First-principles data

With r2SCAN, we obtain for the sulfur 2p core state in rhombohedral molybdenum disulphide (reference: 2H-TaS2, in space group 194) an EB measured from E_VBM of 161.81 eV, a core-level shift (CLS) of 1.00 eV, a core-level shift in the initial-state approximation of 0.84 eV and a screening contribution to the core-level shift of 0.16 eV. With r²SCAN with HSE06 band edges, we obtain for Mg vacancy in MgCrO4 in Cmcm (remark: further charges may be stable) a double donor level (+1/+2) above Ev of 0.36 eV, a double donor level (+1/+2) below Ec of 3.43 eV, a double acceptor level (−2/−1) above Ev of 1.57 eV and a double acceptor level (−2/−1) below Ec of 2.21 eV. Calculations on GaGe₄La₃Zn in No. 8 with r2SCAN yield an E_f of -0.8 eV atom⁻¹. With r2SCAN, we obtain for a neutral vacancy on the N sublattice in B₂La₃N₄ in No. 71 (in the nitrogen-rich limit) a formation energy without structural relaxation of 3.47 eV. Calculations on Ni(ClO₄)₂ (nickel perchlorate) in No. 148 with r²SCAN+rVV10 yield a hydrostatic pressure coefficient of the energy gap of 23.3 meV/GPa, a theoretical V(dE_g/dV) of -0.55 eV, a theoretical V(∂Eg^dir/∂V) of -0.56 eV, a d ln μ/d ln V of the magnetic moment μ of 0.00 and a bulk modulus under hydrostatic loading of 23.6 GPa. With r²SCAN+rVV10, we obtain for a freestanding sheet of AsMnSe₄ in No. 12 (2-layer slab) an E_vac − EF of 5.7 eV. Calculations on La3CuSiSe7 in P63 with r²SCAN and r²SCAN+rVV10 yield a frequency of the highest polar LO mode of 448 cm⁻¹. Calculations on Ti2Al3Ir3 in R-3m with LDA yield an electronic density of states near the Fermi level (within about 0.4 eV) of 0.468 states/eV per atom. With revTPSS, we obtain for CuGa₂PS₂ in No. 119 a theoretical band-gap energy of 0.5 eV. With r²SCAN+U, we obtain for MnNa₂O₄Zn in No. 10 a zinc 3d occupation number per atom of 9.9, an occupied Zn 3d band centre relative to the VBM of -4.79 eV, a manganese 3d occupation number per atom of 4.8, an occupied Mn 3d band centre relative to the VBM of -4.72 eV, an oxygen 2p occupation number per atom of 5.2 and an occupied O 2p band centre relative to the VBM of -3.30 eV. Calculations on Mg2Pt4AlGa3 in C2 with PET-OMAD-S (machine-learned potential) yield an incompressibility of 122 GPa. Calculations on the (110) surface of β-VTeO4 in P21/c with r2SCAN yield a specific surface energy of 0.5 J/m².